Within HSE06 hybrid DFT, Ag2GeTe3 in Imm2 is found to have a density of states within about 0.2 eV of the Fermi level of 0.108 states/eV per atom.
Within BEEF-vdW, the (10-10) surface of PdNiSn2 in P-3m1 (6.9 Å film) (remark: doubtful) is found to have a density of states within about 0.2 eV of the Fermi level of 0.525 states/eV per atom.
Within optPBE-vdW, orthorhombic PdTiGeSi in Pmn21 is found to have a density of states within about 0.2 eV of the Fermi level of 0.501 states/eV per atom.
Within r2SCAN-L, tetragonal IrAgCo4Ti2 in P4/mmm is found to have a density of states within about 0.2 eV of the Fermi level of 0.972 states/eV per atom.
hexagonal W3TaN4 in P-6m2 was studied in DFT (PBEsol), where its density of states within about 0.2 eV of the Fermi level equals 0.417 states/eV per atom, its shear modulus (Hill average) equals 187.5 GPa, its Young's modulus (Hill average) equals 485.3 GPa, its elastic constant C11 equals 665.9 GPa, its elastic constant C12 equals 213.6 GPa and its elastic constant C13 equals 260.0 GPa.
Within DFT (PBEsol), Nb3Rh in Pm-3n (+1% uniaxial strain along [110], other dimensions held) is found to have a density of states within about 0.2 eV of the Fermi level of 0.788 states/eV per atom, an energy relative to the unstrained cell of 1.689 meV/atom and a uniaxial stress, positive in tension of 3.228 GPa.
Within DFT (PBEsol), orthorhombic AuPd3 in Cmmm is found to have a density of states within about 0.2 eV of the Fermi level of 1.490 states/eV per atom, a mean Fermi velocity of 2.754 10⁵ m/s, a shear modulus (Hill average) of 48.81 GPa, a Young's modulus (Hill average) of 135.2 GPa, a Poisson's ratio (Hill average) of 0.385 and a longitudinal speed of sound in a polycrystal of 4.299 km/s.
Within PBEsol+SOC, hexagonal Zn4AuHf in P6/mmm is found to have a density of states within about 0.2 eV of the Fermi level of 0.365 states/eV per atom.
orthorhombic MnOBr in Pmmn was studied in r2SCAN meta-GGA, where its density of states within about 0.2 eV of the Fermi level equals 0.329 states/eV per atom, its spin polarisation near the Fermi level equals 100 % and its largest spin moment on one atom equals 3.596 μB.
Within LDA+SOC, WAl5 in R32 (+2% biaxial strain in the (10-10) plane) is found to have a density of states within about 0.2 eV of the Fermi level of 0.274 states/eV per atom, an energy relative to the unstrained cell of 10.95 meV/atom and a mean in-plane stress, positive in tension of 5.770 GPa.
rhombohedral Nb2CSe2 in R-3m was studied in rev-vdW-DF2 (remark: doubtful: the average over energy may be far from the value at the Fermi level itself, and can even change the other way), where its density of states within about 0.2 eV of the Fermi level equals 0.225 states/eV per atom.
rhombohedral Hf2CSb in R-3m was studied in HSE06 hybrid DFT, where its density of states within about 0.2 eV of the Fermi level equals 0.397 states/eV per atom and its mean Fermi velocity equals 6.358 10⁵ m/s.
Within r2SCAN meta-GGA, ZrGe2 in Fddd is found to have a density of states within about 0.2 eV of the Fermi level of 0.311 states/eV per atom, a Drude plasma energy (mean over directions) of 5.457 eV and a resistivity times mean free path, ρλ (mean over directions) of 13.86 10⁻¹⁶ Ω m².
orthorhombic Cu3Y3CdMg2 in Amm2 (biaxial ε_∥ = -1.5%, (001) plane) was studied in MS-PBEl, where its density of states within about 0.2 eV of the Fermi level equals 0.763 states/eV per atom.
Within r2SCAN+SOC, hexagonal Pd3Ru3Ge2Si in P-6 is found to have a density of states within about 0.2 eV of the Fermi level of 0.938 states/eV per atom.
Within rev-vdW-DF2, monoclinic copper(I) selenide in C2/m (in the unit cell of Cu2Te) is found to have a density of states within about 0.2 eV of the Fermi level of 0.162 states/eV per atom.